Computed values

Compound	Space group	Method	Cell volume [Å³]	Number of formula units Z
Pb2Nb3Ta3	Pmm2, orthorhombic	PBEsol	149.5	1